First-principles data

[PET-OMat-S (machine-learned potential)] trigonal RhC6N6H3 [P-31m]: cell volume V (Z = 1) = 223.3 Å³
[r²SCAN] L12 Rh3Ta [Pm-3m]: volume of the unit cell = 57.68 Å³, number of atoms in the cell = 4
[MACE-MPA-0 (machine-learned potential)] tetragonal ordered Ag2Ga2.5Al0.5 [P4/mmm]: cell volume V (10 atoms) = 176.7 Å³
[optB88-vdW] trigonal AsCdClZn [P3m1]: unit cell volume = 109.0 Å³, number of atoms in the cell = 4
[r2SCAN+rVV10] tetragonal SSeSr2 [P4/nmm]: volume of the unit cell = 230.6 Å³, number of formula units Z = 2
[HSE] cubic F6Na2Pt [Fm-3m]: unit-cell volume (36 atoms) = 506.1 Å³
[r2SCAN+rVV10] Cs3Bi2Br9 [P-3m1]: unit cell volume (Z = 1) = 529.2 Å³
[r2SCAN-L] orthorhombic CrNb3 [Immm]: cell volume V (8 atoms) = 131.9 Å³
[HISS+SOC] In2Al2N3Sb [Cm]: conventional cell volume = 262.6 Å³, number of formula units Z = 2
[r²SCAN] orthorhombic ScSiW [Pnma]: volume of the unit cell = 202.0 Å³, number of atoms in the cell = 12, volume per atom = 16.83 Å³
[r²SCAN] triclinic (H3O)H2SO4(HSO4)·H2O [P1]: conventional cell volume (Z = 1) = 204.2 Å³, volume per atom = 10.21 Å³
[r²SCAN] monoclinic O8OsP2Pb [C2/m]: unit cell volume (Z = 2) = 316.1 Å³